Computed values

Crystal & Space group & Method & Remark & Result \\
\hline
ScMg5Pt6Sn3 & P31m & PBE & - & volume of the unit cell 292.3 Å³; number of atoms in the cell 15 \\
SnHgZnTe3 & P3m1 & PBE & - & unit cell volume 222.5 Å³; number of atoms in the cell 6; volume per atom 37.08 Å³ \\
Sc4In & I4/mmm & r2SCAN & - & unit cell volume 242.6 Å³; number of formula units Z 2 \\
SrCa(TeO3)2 & P21/m & r2SCAN & - & volume of the conventional unit cell 324.6 Å³; number of formula units Z 2; volume per atom 16.23 Å³ \\
MgAl2 & Cmcm & r2SCAN & - & cell volume (12 atoms) 213.7 Å³; volume per atom 17.81 Å³ \\
BeAu2GeSe4 & I-4 & r2SCAN & - & cell volume 363.4 Å³; number of atoms in the cell 16 \\
HfCo2ZnGe2 & P-3m1 & LDA & - & unit cell volume (Z = 1) 80.60 Å³; volume per atom 13.43 Å³ \\
Al6Se5S & P3m1 & rev-vdW-DF2 & - & unit cell volume 294.0 Å³; number of formula units Z 1 \\
WRuB4 & P-6m2 & r2SCAN & - & unit cell volume 55.14 Å³; number of atoms in the cell 6 \\
Mn12SiGe3 & Pm-3m & HSE06 & doubtful & cell volume V 255.3 Å³; number of formula units Z 1 \\
Hf2BiS & P-3m1 & r2SCAN+rVV10 & - & volume of the conventional unit cell (Z = 2) 175.1 Å³; volume per atom 21.89 Å³ \\
In3Ga2Sb5 & R3m & r2SCAN & - & cell volume (hexagonal axes) 980.4 Å³; number of formula units Z 3 \\
ScRhAgAu & Pmmm & r2SCAN+SOC & - & volume of the unit cell 65.94 Å³; number of atoms in the cell 4; volume per atom 16.49 Å³ \\
Au2O3Se3S & P21 & r2SCAN+rVV10 & - & volume of the conventional unit cell (Z = 6) 1076 Å³ \\
beta-gallium(II) sulfide & P63/mmc & HSE06+D3 & - & conventional cell volume (Z = 4) 175.7 Å³ \\
ScIr2B2 & Fddd & r2SCAN & - & cell volume V (40 atoms) 551.6 Å³ \\
Ba3YN3 & Cmc21 & r2SCAN+rVV10 & - & unit cell volume 638.1 Å³; number of formula units Z 4; volume per atom 22.79 Å³ \\
KNd(CO3)2 & Pmn21 & r2SCAN & - & cell volume (40 atoms) 540.8 Å³ \\
P2O5 (phosphorus pentoxide) & Fdd2 & r2SCAN & - & volume of the conventional unit cell 705.6 Å³; number of formula units Z 8 \\
LaY2In & P4/mmm & rev-vdW-DF2 & - & cell volume 121.9 Å³; number of atoms in the cell 4; volume per atom 30.47 Å³ \\
InGa2PAs2 & I-4m2 & HSE06 & - & unit cell volume 285.3 Å³; number of formula units Z 2 \\
YZrSb & P4/nmm & r2SCAN+SOC & - & unit-cell volume 153.1 Å³; number of formula units Z 2 \\
CaTa2Ru3 & P4/mmm & SevenNet-l3i5 (machine-learned potential) & - & cell volume V 104.5 Å³; number of formula units Z 1 \\
Al2NP & R3m & r2SCAN & - & conventional cell volume (hexagonal axes, 12 atoms) 179.7 Å³ \\
BaSmCuS3 & Cmcm & r2SCANh & - & volume of the unit cell 573.8 Å³; number of atoms in the cell 24 \\
zinc-blende copper(I) chloride & - & optB88-vdW & - & unit cell volume 158.2 Å³; number of atoms in the cell 8 \\
LaMg2Zn2 & I4/mmm & PBEsol & - & conventional cell volume (10 atoms) 223.2 Å³ \\
CsAs4O6F & C2 & HSE06+D3 & - & unit cell volume 478.1 Å³; number of atoms in the cell 24; volume per atom 19.92 Å³ \\
CdHgSSe & P3m1 & r2SCAN & - & volume of the unit cell 110.1 Å³; number of formula units Z 1; volume per atom 27.52 Å³ \\
Ti2Fe2Rh2InAl & P-4m2 & r2SCAN & - & unit cell volume 115.6 Å³; number of formula units Z 1; volume per atom 14.45 Å³ \\
MnAu2 & C2/m & SevenNet-0 (machine-learned potential) & doubtful: it relaxed to a cell whose proportions differ from the given one's by over 8% & unit-cell volume 204.0 Å³; number of atoms in the cell 12 \\
YZrZn6 & P-6m2 & r2SCAN & - & cell volume (8 atoms) 136.4 Å³ \\